Computed values

Q: What does optB86b-vdW give for Y4SeSTe4 in Imm2?
A: The conventional cell volume is 686.2 Å³, the number of atoms in the cell is 20 and the volume per atom is 34.31 Å³.

Q: What does PET-OMAD-S (machine-learned potential) give for BiPd8Mg6As in P2/m?
A: The cell volume V is 257.5 Å³ and the number of atoms in the cell is 16.